DFT results

orthorhombic Tl3BBr6 (space group Cmc21, no. 36) was studied in r2SCAN+rVV10, where its energy above hull equals 58 meV/atom, its cohesive energy equals 2.97 eV/atom, its density equals 5.42 g/cm³ and its formation energy with spin-orbit coupling equals -0.699 eV/atom.
Within r2SCAN+rVV10, triclinic C18H9N5 (space group P-1, no. 2) is found to have a mean electron effective mass of 13.00 electron masses.
triclinic PtSi3As2 (space group P1, no. 1) was studied in r2SCAN (remark: without LO-TO splitting), where its highest zone-center phonon frequency equals 462 cm⁻¹.
HgUO2(TeO3)2 (space group C2/m) was studied in HSE06, where its calculated least direct gap equals 3.91 eV, its calculated band gap with spin-orbit coupling equals 3.72 eV and its calculated least direct gap with spin-orbit coupling equals 3.74 eV.
Within r2SCAN+rVV10, hexagonal BN(0001)/cubic CdS(111)A, coincidence cell 2 is found to have a work of separation of 0.409 J/m², a shortest distance across of 2.74 Å and an interface dipole of -0.681 eV.
orthorhombic Hf4BC2 (space group Cmcm, no. 63) was studied in r2SCAN, where its mean interband ε2 from 800 to 2500 nm equals 26.
triclinic Na5H29I2O24 (space group P-1, no. 2) was studied in r2SCAN+rVV10, where its exfoliation energy without relaxing the layer equals 42.7 meV/Å², its layer spacing in the crystal equals 4.97 Å and its shortest contact between layers equals 1.74 Å.
monoclinic Cd3BeTe3S (space group Cm, no. 8) was studied in PBEsol, where its lowest optical phonon at the zone centre (negative if imaginary) equals 43.36 cm⁻¹.